First-principles data

1. LiGeBiSe3 [P3m1]: rev-vdW-DF2 θD from the mean sound velocity 224.8 K
2. MgPb4Se2Te3 [I4mm, #107]: PBEsol θD from the mean sound velocity 184.5 K